PbRe2O8 (lead(II) perrhenate) in P-3m1; r²SCANh; conventional cell volume (11 atoms): 191.3 Å³